DFT results

[r²SCAN+U] mullite-type Mn2NdO5: S_vib(50 K) = 5.6 J/(mol K), S_vib(100 K) = 26.4 J/(mol K), S_vib(200 K) = 81.6 J/(mol K), S_vib(298 K) = 134.4 J/(mol K), S_vib(600 K) = 252.8 J/(mol K), S_vib(1000 K) = 349.6 J/(mol K)
[r²SCAN] kotulskite (palladium monotelluride) (PdTe) (P6_3/mmc): S_vib(50 K) = 15.4 J/(mol K), S_vib(100 K) = 39.6 J/(mol K), S_vib(200 K) = 71.0 J/(mol K), S_vib(298 K) = 90.2 J/(mol K), S_vib(600 K) = 124.8 J/(mol K), S_vib(1000 K) = 150.2 J/(mol K) [experiment: standard entropy = 89.6 J/(mol K) (hexagonal, 298 K)]
[r²SCAN+rVV10] InSbSe3 (Pnma): S_vib(50 K) = 36.5 J/(mol K), S_vib(100 K) = 88.5 J/(mol K), S_vib(200 K) = 162.5 J/(mol K), S_vib(298 K) = 210.0 J/(mol K), S_vib(600 K) = 295.5 J/(mol K), S_vib(1000 K) = 359.0 J/(mol K)
[r²SCAN] K2Pb(SO4)2 (R-3m): S_vib(50 K) = 44 J/(mol K), S_vib(100 K) = 117 J/(mol K), S_vib(200 K) = 230 J/(mol K), S_vib(298 K) = 313 J/(mol K), S_vib(600 K) = 494 J/(mol K), S_vib(1000 K) = 646 J/(mol K)
[r²SCAN+rVV10] SiSe (Cmc21): S_vib(50 K) = 9.0 J/(mol K), S_vib(100 K) = 22.6 J/(mol K), S_vib(200 K) = 44.0 J/(mol K), S_vib(298 K) = 60.2 J/(mol K), S_vib(600 K) = 92.2 J/(mol K), S_vib(1000 K) = 117.0 J/(mol K)
[r²SCAN] MgTiO3 (P-1): S_vib(50 K) = 4.0 J/(mol K), S_vib(100 K) = 16.5 J/(mol K), S_vib(200 K) = 49.5 J/(mol K), S_vib(298 K) = 81.0 J/(mol K), S_vib(600 K) = 153.0 J/(mol K), S_vib(1000 K) = 213.0 J/(mol K) [experiment: MgTiO3 (R-3): standard entropy = 74.56 J/(mol K) (298.15 K, low-temperature calorimetry)]
[r²SCAN+rVV10] Sr2BaNa3Sb3 (Amm2): S_vib(50 K) = 58.5 J/(mol K), S_vib(100 K) = 159.3 J/(mol K), S_vib(200 K) = 297.0 J/(mol K), S_vib(298 K) = 382.5 J/(mol K), S_vib(600 K) = 537.3 J/(mol K), S_vib(1000 K) = 651.6 J/(mol K)
[r²SCAN] AlInMnS4 (I-4): S_vib(50 K) = 22.4 J/(mol K), S_vib(100 K) = 65.1 J/(mol K), S_vib(200 K) = 142.1 J/(mol K), S_vib(298 K) = 200.9 J/(mol K), S_vib(600 K) = 315.0 J/(mol K), S_vib(1000 K) = 401.8 J/(mol K)
[r²SCAN+U+rVV10] ZrCoBr6 (C2/c): S_vib(50 K) = 60.8 J/(mol K), S_vib(100 K) = 146.4 J/(mol K), S_vib(200 K) = 264.8 J/(mol K), S_vib(298 K) = 340.0 J/(mol K), S_vib(600 K) = 476.8 J/(mol K), S_vib(1000 K) = 578.4 J/(mol K)
[r²SCAN+rVV10] Tl2Au2P2Se6 (C2/m): S_vib(50 K) = 144 J/(mol K), S_vib(100 K) = 272 J/(mol K), S_vib(200 K) = 437 J/(mol K), S_vib(298 K) = 545 J/(mol K), S_vib(600 K) = 746 J/(mol K), S_vib(1000 K) = 898 J/(mol K)
[r²SCAN] Ba3PtAl10O20 (C2/m): S_vib(50 K) = 37 J/(mol K), S_vib(100 K) = 136 J/(mol K), S_vib(200 K) = 354 J/(mol K), S_vib(298 K) = 558 J/(mol K), S_vib(600 K) = 1034 J/(mol K), S_vib(1000 K) = 1438 J/(mol K)
[r²SCAN] GaMg2CuS4 (I-42m): S_vib(50 K) = 20.8 J/(mol K), S_vib(100 K) = 67.2 J/(mol K), S_vib(200 K) = 154.4 J/(mol K), S_vib(298 K) = 220.8 J/(mol K), S_vib(600 K) = 351.2 J/(mol K), S_vib(1000 K) = 451.2 J/(mol K)
[r²SCAN+U] usovite-type Cr2CuCaBa2F14: S_vib(50 K) = 44 J/(mol K), S_vib(100 K) = 146 J/(mol K), S_vib(200 K) = 346 J/(mol K), S_vib(298 K) = 502 J/(mol K), S_vib(600 K) = 820 J/(mol K), S_vib(1000 K) = 1068 J/(mol K)
[r²SCAN] 6H-rubidium zinc fluoride (RbZnF3): S_vib(50 K) = 14.0 J/(mol K), S_vib(100 K) = 47.5 J/(mol K), S_vib(200 K) = 107.0 J/(mol K), S_vib(298 K) = 150.0 J/(mol K), S_vib(600 K) = 232.5 J/(mol K), S_vib(1000 K) = 295.0 J/(mol K)
[r²SCAN] AlTiNi2 (Fm-3m): S_vib(50 K) = 8.4 J/(mol K), S_vib(100 K) = 33.6 J/(mol K), S_vib(200 K) = 81.2 J/(mol K), S_vib(298 K) = 115.6 J/(mol K), S_vib(600 K) = 182.0 J/(mol K), S_vib(1000 K) = 232.0 J/(mol K)
[r²SCAN] MgKP (P4/nmm): S_vib(50 K) = 7.5 J/(mol K), S_vib(100 K) = 27.6 J/(mol K), S_vib(200 K) = 64.8 J/(mol K), S_vib(298 K) = 90.9 J/(mol K), S_vib(600 K) = 141.0 J/(mol K), S_vib(1000 K) = 178.8 J/(mol K)
[r²SCAN] GaMg6O8 (Fm-3m): S_vib(50 K) = 3 J/(mol K), S_vib(100 K) = 28 J/(mol K), S_vib(200 K) = 126 J/(mol K), S_vib(298 K) = 226 J/(mol K), S_vib(600 K) = 452 J/(mol K), S_vib(1000 K) = 634 J/(mol K)
[r²SCAN] cesium 5-azidotetrazolate (CsCN7) (P2_12_12_1): S_vib(50 K) = 41.4 J/(mol K), S_vib(100 K) = 89.1 J/(mol K), S_vib(200 K) = 153.9 J/(mol K), S_vib(298 K) = 200.7 J/(mol K), S_vib(600 K) = 306.0 J/(mol K), S_vib(1000 K) = 403.2 J/(mol K)
[r²SCAN] CoCu2BaSe4 (Ama2): S_vib(50 K) = 49.6 J/(mol K), S_vib(100 K) = 128.8 J/(mol K), S_vib(200 K) = 243.2 J/(mol K), S_vib(298 K) = 317.6 J/(mol K), S_vib(600 K) = 454.4 J/(mol K), S_vib(1000 K) = 555.2 J/(mol K)
[r²SCAN] BaThP2O8 (C2/c): S_vib(50 K) = 28 J/(mol K), S_vib(100 K) = 77 J/(mol K), S_vib(200 K) = 168 J/(mol K), S_vib(298 K) = 241 J/(mol K), S_vib(600 K) = 406 J/(mol K), S_vib(1000 K) = 545 J/(mol K)
[r²SCAN+rVV10] copper barium tin selenide (BaCu2SnSe4) (Ama2): S_vib(50 K) = 52.8 J/(mol K), S_vib(100 K) = 135.2 J/(mol K), S_vib(200 K) = 252.8 J/(mol K), S_vib(298 K) = 328.0 J/(mol K), S_vib(600 K) = 464.8 J/(mol K), S_vib(1000 K) = 566.4 J/(mol K)
[r²SCAN+rVV10] Pb(OH)Cl (C2/m): S_vib(50 K) = 21.6 J/(mol K), S_vib(100 K) = 49.2 J/(mol K), S_vib(200 K) = 90.4 J/(mol K), S_vib(298 K) = 120.0 J/(mol K), S_vib(600 K) = 178.0 J/(mol K), S_vib(1000 K) = 223.6 J/(mol K)
[r²SCAN+U] VCoMg14O16 (Pmmm): S_vib(50 K) = 6 J/(mol K), S_vib(100 K) = 48 J/(mol K), S_vib(200 K) = 243 J/(mol K), S_vib(298 K) = 451 J/(mol K), S_vib(600 K) = 925 J/(mol K), S_vib(1000 K) = 1315 J/(mol K)
[r²SCAN] La(CN2)F (Cmcm): S_vib(50 K) = 7.0 J/(mol K), S_vib(100 K) = 28.0 J/(mol K), S_vib(200 K) = 71.0 J/(mol K), S_vib(298 K) = 104.5 J/(mol K), S_vib(600 K) = 174.5 J/(mol K), S_vib(1000 K) = 232.0 J/(mol K)
[r²SCAN] K2ZnP2O7 (P42/mnm): S_vib(50 K) = 22 J/(mol K), S_vib(100 K) = 74 J/(mol K), S_vib(200 K) = 170 J/(mol K), S_vib(298 K) = 246 J/(mol K), S_vib(600 K) = 413 J/(mol K), S_vib(1000 K) = 553 J/(mol K)
[r²SCAN+rVV10] ZnLaCsTe3 (Cmcm): S_vib(50 K) = 63.0 J/(mol K), S_vib(100 K) = 138.6 J/(mol K), S_vib(200 K) = 233.4 J/(mol K), S_vib(298 K) = 291.0 J/(mol K), S_vib(600 K) = 394.8 J/(mol K), S_vib(1000 K) = 471.0 J/(mol K)
[r²SCAN] SnLa2SrO6 (R-3): S_vib(50 K) = 22 J/(mol K), S_vib(100 K) = 73 J/(mol K), S_vib(200 K) = 170 J/(mol K), S_vib(298 K) = 246 J/(mol K), S_vib(600 K) = 404 J/(mol K), S_vib(1000 K) = 527 J/(mol K)
[r²SCAN] Zr7Ba2O16 (R-3): S_vib(50 K) = 25 J/(mol K), S_vib(100 K) = 108 J/(mol K), S_vib(200 K) = 308 J/(mol K), S_vib(298 K) = 485 J/(mol K), S_vib(600 K) = 865 J/(mol K), S_vib(1000 K) = 1170 J/(mol K)
[r²SCAN] NbCs2F6 (P-3m1): S_vib(50 K) = 55.8 J/(mol K), S_vib(100 K) = 131.4 J/(mol K), S_vib(200 K) = 241.2 J/(mol K), S_vib(298 K) = 318.6 J/(mol K), S_vib(600 K) = 465.3 J/(mol K), S_vib(1000 K) = 577.8 J/(mol K)
[r²SCAN] Hf3Ge2 (P4/mbm): S_vib(50 K) = 17.5 J/(mol K), S_vib(100 K) = 61.0 J/(mol K), S_vib(200 K) = 130.5 J/(mol K), S_vib(298 K) = 177.0 J/(mol K), S_vib(600 K) = 262.0 J/(mol K), S_vib(1000 K) = 325.0 J/(mol K)
[r²SCAN] hexagonal GaMn3: S_vib(50 K) = 8.8 J/(mol K), S_vib(100 K) = 38.8 J/(mol K), S_vib(200 K) = 92.8 J/(mol K), S_vib(298 K) = 129.2 J/(mol K), S_vib(600 K) = 196.8 J/(mol K), S_vib(1000 K) = 247.2 J/(mol K)
[r²SCAN+U] Mo2Nd2O7 (I4_1/a): S_vib(50 K) = 18 J/(mol K), S_vib(100 K) = 60 J/(mol K), S_vib(200 K) = 152 J/(mol K), S_vib(298 K) = 231 J/(mol K), S_vib(600 K) = 399 J/(mol K), S_vib(1000 K) = 534 J/(mol K)